DFT results

ordered MoReS2.5Te0.5Se (space group Pm) by r2SCAN+D3(BJ) => unit-cell edge length a 5.587 Å, lattice parameter b 3.218 Å, c lattice constant 12.87 Å, ρ_calc 7.250 g/cm³, mean nearest-neighbour (NN) spacing 2.423 Å, conventional unit cell angle β 90.87 °
Al4Ge2LaNi (space group R-3m), -1% biaxial strain in the (0001) plane by r2SCAN => unit-cell edge length a 4.081 Å, c lattice constant 31.95 Å, ρ_calc 4.873 g/cm³, mean nearest-neighbour (NN) spacing 2.531 Å, min. Ge–1NN distance 2.553 Å, longest Ge–X distance (X = first-shell neighbor) 3.060 Å